First-principles data

crystal & space group & case & theory & remark & result \\
\hline
Cu$_4$Au$_4$Al$_3$ & I4/mmm, #139 & - & r2SCAN meta-GGA & - & interband imaginary permittivity ε″ at 3 eV 9.8; interband imaginary permittivity ε″ at 5 eV 5.7 \\
AlMoO$_3$ & P2$_1$/m, #11 & - & r2SCAN+U & - & ratio of bulk modulus to shear modulus 2.03; v$_l$ 6.63 km s⁻¹; shear-wave speed c$_s$ 3.62 km s⁻¹; average sound speed v$_{avg}$ 4.03 km s⁻¹; θ$_{Debye}$ 526 K; glass limit of κ$_{lat}$ 1.5 W/m·K \\
NaCuO & I4/mmm, #139 & - & r2SCAN meta-GGA & - & n-type DOS effective mass 0.94 m_e; conduction band effective density of states N$_c$ at 300 K 2.3e+19 cm⁻³; energy offset of the second conduction band from the first 1.12 eV; effective mass of a hole (m*$_h$) 6.5 m_e; DOS effective mass m*$_{DOS}$ (holes) 7.0 m_e; effective density of states in the valence band at 300 K 4.6e+20 cm⁻³ \\
rock-salt InP & Fm-3m & - & EV93 & doubtful & density of electronic states g(E) within roughly 0.4 eV on either side of the Fermi level 0.382 states/eV per atom \\
Tl3Pb2PaS6 & C2/m & - & r2SCAN+rVV10 & - & energy above hull (E$_{hull}$) 0.0 meV atom⁻¹; cohesive energy per atom 4.19 eV per atom; theoretical density 7.31 g/cm^3; formation energy per atom including spin-orbit coupling -0.904 eV per atom \\
SrCu3Sb2 & C2/m & 121Sb Mössbauer spectrum & r2SCAN meta-GGA & - & mean IS (vs. InSb) 1.00 mm/s \\
Ag$_2$GeP$_2$ & I$\bar{4}$2d, #122 & hole transport & HSE06 with spin–orbit coupling & - & thermoelectric power (TEP) at 600 K with doping of 1e+18 per cubic centimetre 80 μV/K; thermoelectric power (TEP) at 600 K with doping of 1e+19 per cubic centimetre 183 μV/K; thermoelectric power (TEP) at 600 K with doping of 1e+20 per cubic centimetre 70 μV/K \\
CsLuS$_2$ & P6$_3$/mmc, #194 & - & r2SCAN+rVV10 and r2SCAN & - & electron Fröhlich coupling constant 1.69; electron polaron binding energy E$_p$ 57 meV; electron polaron mass 0.64 m_e \\
Co$_7$Ir$_3$ & Amm2, #38 & - & r2SCAN meta-GGA & - & average Bader volume of Co 10.3 Å^3; average Bader volume of Ir 16.2 Å^3 \\
Rh2P on InAs(001) & - & - & r2SCAN with HSE06 band edges & this method failed its lab check & electron Schottky barrier -0.39 eV; hole Schottky barrier 0.64 eV \\
V (110)/single-layer ZrSe$_3$ & - & - & r2SCAN+rVV10 & the sheet didn't stay whole & unrelaxed interfacial cleavage energy 4.930 J m⁻²; sheet-to-surface distance 1.942 angstrom; contact work function 4.931 eV; vacuum-level shift ΔE$_{vac}$ upon sheet adsorption 0.411 eV \\
Sr$_2$Ga$_5$Sn & Cmcm, #63 & - & r2SCAN meta-GGA & - & atomic volume 23.9 Å³/atom \\